First-principles data

Compound	Symmetry	System	Functional	Remark	Result
YScAu2	P4/mmm	-	r2SCAN meta-GGA	-	heat of formation -0.88 eV/atom
Ti4V2C3S3	C2/c	-	HSE06 hybrid DFT	-	calculated band-gap energy 0.00 eV
Ba2ZnN2	I4/mmm	-	r²SCAN + spin-orbit coupling	The undoped crystal's own electrons and holes change the coefficient by 10 μV/K or more up to 10¹⁸ per cm³ at 600 K and up to 10¹⁹ at 900 K, and the second set's often at heavier doping and lower temperature too. Those values, of which some even have their sign reversed, hang on the gap, and on giving electrons and holes the same relaxation time. r2SCAN usually makes a gap too narrow. HSE06 gives these bands a gap of 1.21 eV	thermoelectric power of the undoped crystal parallel to the a axis at 600 K 171 μV/K; thermoelectric power of the undoped crystal parallel to the a axis at 900 K 117 μV/K; undoped c-axis Seebeck coefficient at 600 K -603 μV/K; undoped c-axis Seebeck coefficient at 900 K -459 μV/K
CrRh2Ir	Amm2	-	r2SCAN meta-GGA	-	Cr–Ir nearest-neighbor distance 2.65 Å; Cr–Rh nearest-neighbor distance 2.65 Å
CoIrTe4	P2/m	-	r²SCAN+rVV10	-	exfoliation energy (E_exf) 41.8 meV/Å²; E_exfol/atom 179 meV per atom; N(EF) of the monolayer 0.55 per eV per atom; monolayer work function 5.13 eV; layer height h from lowest to highest nucleus 3.01 Å
NbGaCl6	R-3	-	r2SCAN meta-GGA	-	min. optical phonon freq. at Γ (imag. as negative) 13.87 cm⁻¹; one-third of the trace of the high-frequency dielectric tensor 5.106; long-wavelength index of refraction (isotropic average) 2.260
ordered Ba1.5Sr1.5Ge2	Amm2	-	r2SCAN meta-GGA	-	average Bader volume per Ba atom 31.9 Å^3; average Bader volume per Sr atom 26.9 Å^3; average Bader volume per Ge atom 41.2 Å^3
C22H20CoN6O10	P-1	-	r²SCAN+rVV10	-	Vzz at the Co nucleus -28.1 ×10²¹ V/m²; ηQ(Co) 0.07; Co NQCC (absolute value) 285 MHz; frequency of the uppermost Co NQR line 61.0 MHz
Fe6NiPt	Fm-3m	double counting: fixed, bands: pbesol, kelvin: 600	PBEsol+DMFT at 600 K with a fixed double counting	-	relative DMFT spectral weight of the magnetic ions at the poorer gap edge (taken as 0 for no gap or a gap set by a wide band) 0.00 %; mean persistent Fe moment (DMFT) 2.04 μ_B
Fm-3m Cu(111) on R-3m NaLuS2(0001)	-	-	r²SCAN+rVV10	-	shortest film–substrate distance 2.69 Å; interface dipole barrier 1.81 eV
BaAgZnAl2	Imm2	-	DFT (PBEsol)	-	volume per atom 22.5 Å³/atom
C6H4CuN2O10	C2/c	-	r²SCAN+rVV10	-	on-site magnetic moment m_Cu 0.72 μ_B